| formula | symmetry | case | functional | remark | Sommerfeld coefficient γ [mJ/(mol K²)] |
|---|---|---|---|---|---|
| TlFeSe2 | C2/m | -2% uniaxial strain along [010] | PBEsol+DMFT | not the ground state | 9.904 |
| AgNiS2 (silver nickel sulfide) | No. 194 | - | PBEsol+DMFT | - | 8.360 |